Computed values

Crystal	Symmetry	Theory	Remark	Result
S4 Se2 Ti1 V2	P3m1	rev-vdW-DF2	-	volume of the conventional unit cell (9 atoms) 171.2 Å³; volume per atom 19.02 Å³
tellurium (Te)	P41	MACE-MPA-0+D3(BJ) (machine-learned potential)	doubtful	cell volume 131.7 Å³; number of atoms in the cell 4; volume per atom 32.92 Å³
Ca1 F8 Li1 Na1 Zr1	I-4	HSE	-	unit cell volume 299.5 Å³; number of formula units Z 2; volume per atom 12.48 Å³
Mg2Hg4Se5Te	P3m1	HSE	-	cell volume (Z = 1) 353.4 Å³
Ag1 Al1 Mo5 Ru1	Pmm2	HSE	-	volume of the unit cell (8 atoms) 120.8 Å³
CaScTiPt2	I-4m2	PET-OMAD-S (machine-learned potential)	-	cell volume V 207.3 Å³; number of atoms in the cell 10
B3 Ga1 N3 P1	R3m	HSE12s	-	conventional cell volume (hexagonal axes, Z = 3) 205.3 Å³; volume per atom 8.556 Å³
C1 Ge1 Si1 Sn1	P3m1	GGA-PBE	-	unit cell volume 76.77 Å³; number of formula units Z 1
As3 Ga5 In1 Sb3	P3m1	r2SCAN50	-	cell volume 310.2 Å³; number of atoms in the cell 12; volume per atom 25.85 Å³
ZnSiN2	P21/c	SevenNet-l3i5 (machine-learned potential)	-	cell volume (Z = 4) 178.2 Å³
(C3H10N)(BF4)	P21/m	r2SCAN+rVV10	-	cell volume (38 atoms) 313.9 Å³
Ta4AlW5	P4/mmm	r²SCAN	-	conventional cell volume (10 atoms) 165.3 Å³; volume per atom 16.53 Å³
aluminium telluride (Al2Te3)	Cc	r²SCAN	-	volume of the conventional unit cell 650.6 Å³; number of atoms in the cell 20
Ca2 In6 Sn1	P-3m1	r²SCAN	-	unit-cell volume 247.0 Å³; number of atoms in the cell 9; volume per atom 27.44 Å³
Bi1 In1 O4	P21/c	r²SCAN	-	cell volume V (12 atoms) 160.9 Å³
α-pentatantalum trisilicide	I4/mcm	GGA-PBE	-	volume of the unit cell 513.0 Å³; number of atoms in the cell 32